First-principles data

YNiAl5 (space group P4/mmm, No. 123); BLYP; density of states within about 0.2 eV of the Fermi level 0.370 states/eV per atom